1. BaPtGaSnGe in Aem2: PBEsol volume of the conventional unit cell 457.5 Å³, number of atoms in the cell 20, volume per atom 22.88 Å³
2. NaTl2TaSe4 in I-42m: GAM volume of the conventional unit cell 532.4 Å³, number of atoms in the cell 16
3. GeO2 in Ima2: r2SCAN+SOC volume of the conventional unit cell (24 atoms) 461.2 Å³
4. BaSrAg2Sb2 in P-3m1: r2SCAN volume of the conventional unit cell 180.9 Å³, number of formula units Z 1
5. HfMoCu in P4/nmm: MS-PBEl volume of the conventional unit cell (6 atoms) 95.78 Å³, volume per atom 15.96 Å³
6. Ba2TiPbO6 in P4/mmm: r2SCAN volume of the conventional unit cell 142.2 Å³, number of formula units Z 1
7. NaCl-type MnTe: r2SCAN+rVV10 volume of the conventional unit cell (8 atoms) 194.5 Å³
8. Mg4CdS5 in I4/m: HSE06+D3 volume of the conventional unit cell 346.6 Å³, number of formula units Z 2, volume per atom 17.33 Å³
9. wurtzite CdO: PBEsol volume of the conventional unit cell (Z = 2) 64.34 Å³, volume per atom 16.09 Å³
10. Ba3PtAs in P21/c: r2SCAN+rVV10 volume of the conventional unit cell (20 atoms) 708.6 Å³
11. TiSiC2 in P3m1: PET-OMAD-S (machine-learned potential) volume of the conventional unit cell (Z = 3) 139.5 Å³
12. TiMn4Te4 in I4/m: PBEsol (remark: doubtful) volume of the conventional unit cell 346.3 Å³, number of atoms in the cell 18, volume per atom 19.24 Å³
13. NbSeF2 in P-1: r2SCAN+rVV10 volume of the conventional unit cell (Z = 20) 1534 Å³
14. GaBPAs in R3m: r2SCAN+D3(BJ) volume of the conventional unit cell (hexagonal axes, Z = 3) 200.8 Å³, volume per atom 16.74 Å³
15. BaTeWO6 in P3: HSE06 volume of the conventional unit cell 149.3 Å³, number of formula units Z 1
16. PdO2F in C2221: r2SCAN volume of the conventional unit cell (Z = 4) 183.9 Å³
17. RbMn4O8 in C2/m: r2SCAN volume of the conventional unit cell (Z = 2) 281.8 Å³
18. Ca2PdO4 in Cmmm: SevenNet-l3i5 (machine-learned potential) volume of the conventional unit cell 207.7 Å³, number of formula units Z 2
19. SrCdAsI in R-3m: HSE06+D3(BJ) volume of the conventional unit cell (hexagonal axes, Z = 6) 737.5 Å³
20. BaHfSe3 in P63/mmc: HSE06+D3 volume of the conventional unit cell (Z = 2) 269.5 Å³
21. InAlS3 in Cc: HSE06 volume of the conventional unit cell (Z = 4) 493.1 Å³
22. SrAg2PuF8 in Pmmm: r2SCAN volume of the conventional unit cell 185.2 Å³, number of atoms in the cell 12
23. Cs4RbKBi2 in P-6m2: HSE06 volume of the conventional unit cell 440.0 Å³, number of atoms in the cell 8, volume per atom 55.00 Å³
24. MgZnO2 in P4/mmm: r2SCAN volume of the conventional unit cell (4 atoms) 38.12 Å³